DFT results

Ca2NiAlO5 (Ima2) by r²SCAN -> density 3.96 g/cm³, energy above competing phases 17 meV/atom, cohesive energy 5.63 eV/atom, states at Fermi level 0.08 per eV per atom
La7GeN5 (Cmcm) by r²SCAN -> formation energy -1.4 eV/atom
CsMnO8Sn3 (P1) by r2SCAN+U -> computed least direct gap 1.60 eV, computed band gap with spin-orbit coupling 1.54 eV
Co6Pd3C (Fmmm), double counting: fixed, bands: r2scan, kelvin: 600 by r2SCAN+DMFT at 600 K with a fixed double counting, paramagnetic -> paramagnet's gap by DMFT 0.0 eV
Ba3Al3P5 (R-3c), holes by HSE06 -> Seebeck coefficient at 600 K (doping 1e+18 per cm³) 655 μV/K, Seebeck coefficient at 600 K (doping 1e+19 per cm³) 457 μV/K, Seebeck coefficient at 600 K (doping 1e+20 per cm³) 258 μV/K, Seebeck coefficient at 600 K (doping 1e+21 per cm³) 55 μV/K
S4Zr5 (I4/m) by r²SCAN -> electrons per atom (filled shells, Zr 4d) 3.2, band centre from the Fermi level (filled shells, Zr 4d) -2.34 eV, electrons per atom (filled shells, S 3p) 4.5, band centre from the Fermi level (filled shells, S 3p) -4.94 eV
CuMoO4-III by r2SCAN+U -> density 5.54 g/cm³, energy above competing phases -12 meV/atom
chalcopyrite GaInP2 (I-42d) by HSE06 -> computed least direct gap 1.97 eV, computed band gap with spin-orbit coupling 1.94 eV [measured: Ga0.5In0.5P (alloy, F-43m): band gap 1.9 eV (298 K, direct, random alloy (disordered Ga/In)); GaInP2 (phase not stated): band gap 1.83 eV (p-type layer in tandem cell)]